DFT results

vdW-DF3-opt2 gives Ni<sub>3</sub>SnN [Pm-3m, no. 221] (biaxially strained by +3% in the (111) plane) a V/N of 12 Å³ per atom.
r2SCAN gives ordered Nb<sub>0.3</sub>Ta<sub>0.7</sub> [C2/m, no. 12] a V/N of 18 Å³ per atom.